formula	symmetry	method	result
La2Ru7B8	P42/m, tetragonal	r2SCAN meta-GGA	ρ × λ (worst axis) 168 ×10⁻¹⁶ Ω m²
BaIr2Al3	Cmcm	r2SCAN meta-GGA	ρ × λ (worst axis) 27.2 ×10⁻¹⁶ Ω m²
Sr2FePtO6	P21/c, monoclinic	r2SCAN+U	ρ × λ (worst axis) 36.4 ×10⁻¹⁶ Ω m²; current spin polarization -100 %
V3PdN	Cmcm, orthorhombic	r2SCAN meta-GGA	ρ × λ (worst axis) 36.1 ×10⁻¹⁶ Ω m²
Ti2TaS6	P-31m, trigonal	r2SCAN+rVV10	ρ × λ (worst axis) 118 ×10⁻¹⁶ Ω m²
Rb2TaPd3S6	Fmmm	r2SCAN meta-GGA	ρ × λ (worst axis) 232 ×10⁻¹⁶ Ω m²
Ti3Sb	Pmmn	r2SCAN meta-GGA	ρ × λ (worst axis) 83.6 ×10⁻¹⁶ Ω m²
Sc2HfIr3	P4/mmm, tetragonal	r2SCAN meta-GGA	ρ × λ (worst axis) 33.6 ×10⁻¹⁶ Ω m²
La2Zn4Ga3Si	P-4m2	r2SCAN meta-GGA	ρ × λ (worst axis) 30.4 ×10⁻¹⁶ Ω m²
ScCr2Ga4	I4/mmm	r2SCAN meta-GGA	ρ × λ (worst axis) 27.8 ×10⁻¹⁶ Ω m²
Sc2Rh5InGe2	P4/mbm, tetragonal	r2SCAN meta-GGA	ρ × λ (worst axis) 87.9 ×10⁻¹⁶ Ω m²
Hf2Co2Ga	Immm	r2SCAN meta-GGA	ρ × λ (worst axis) 25.4 ×10⁻¹⁶ Ω m²; current spin polarization 42 %
TaRu5	P-62m, hexagonal	r2SCAN meta-GGA	ρ × λ (worst axis) 8.00 ×10⁻¹⁶ Ω m²
MgPdGa2	Cmcm, orthorhombic	r2SCAN meta-GGA	ρ × λ (worst axis) 17.0 ×10⁻¹⁶ Ω m²
Pt5Sn	R32, rhombohedral	r2SCAN meta-GGA	ρ × λ (worst axis) 12.5 ×10⁻¹⁶ Ω m²
PdPt5Ga2	Pbam, orthorhombic	r2SCAN meta-GGA	ρ × λ (worst axis) 12.9 ×10⁻¹⁶ Ω m²